Computed values

Formula  Space group  Method  Result
CaMgAu2  R-3m  r²SCAN  electronic DOS at the Fermi energy 0.43 per eV per atom
AgNpO4  P21/c  r2SCAN shifted to the HSE06 gap  long-wavelength refractive index 2.46; high-frequency dielectric constant 6.06; index of refraction at 589 nm 2.95; birefringence Δn at long wavelengths 0.478; birefringence value (Δn) at λ = 589 nm 0.918; direct optical absorption onset E_onset at 1 μm⁻¹ 2.08 eV